We ran r2SCAN on SrCaLaBiO₆ (space group Pc) and found that its unit cell volume (Z = 2) is 298.0 Å³.
We ran MEAM (force field) on Mn₃Fe₅ (space group R32) and found that its unit cell volume (hexagonal axes) is 293.4 Å³ and its number of formula units Z is 3.
We ran LDA on YCuP (space group P-6m2) and found that its unit cell volume (Z = 1) is 49.81 Å³ and its volume per atom is 16.60 Å³.
We ran r2SCAN+rVV10 on trilithium hexafluoroaluminate (space group Fm-3m) and found that its unit cell volume (Z = 4) is 399.6 Å³.
When BAl₃As₄ (space group P-4m2) is calculated with GFN1-xTB (tight binding), the unit cell volume is 154.8 Å³ and the number of atoms in the cell is 8.
We ran r2SCAN+D3(BJ) on Ca₂Rh₃Cd (space group R-3m) and found that its unit cell volume (hexagonal axes) is 334.3 Å³ and its number of atoms in the cell is 18.
We ran PBEsol on ScTlSe₂ (space group R-3m) and found that its unit cell volume (hexagonal axes) is 298.9 Å³, its number of atoms in the cell is 12 and its volume per atom is 24.91 Å³.
When MoCu (space group Pmma) is calculated with PBEsol, the unit cell volume is 53.62 Å³ and the number of formula units Z is 2.
We ran PET-OMAD-S (machine-learned potential) on delafossite copper indium oxide and found that its unit cell volume (hexagonal axes) is 163.8 Å³, its number of formula units Z is 3 and its volume per atom is 13.65 Å³.
We ran r2SCAN on tetragonal barium yttrium tantalate and found that its unit cell volume (20 atoms) is 301.8 Å³.
We ran PBE on ScAuGe (space group P6₃mc) and found that its unit cell volume (Z = 2) is 114.3 Å³ and its volume per atom is 19.05 Å³.
When TaIrGe (space group P-42m) is calculated with PBEsol, the unit cell volume (12 atoms) is 216.6 Å³ and the volume per atom is 18.05 Å³.
We ran HSE06 on MgNbVO₆ (space group Cm) and found that its unit cell volume (Z = 2) is 210.5 Å³.
When In₃GaAsP₃ (space group R3m) is calculated with r2SCAN+rVV10, the unit cell volume (hexagonal axes, 24 atoms) is 594.1 Å³.
We ran r2SCAN+rVV10 on Tl₂Ag₂TeS (space group Pmc2₁) and found that its unit cell volume is 302.5 Å³ and its number of atoms in the cell is 12.
We ran PBEsol on Ga₇AlAs₂Sb₆ (space group Pm) and found that its unit cell volume is 434.3 Å³ and its number of formula units Z is 1.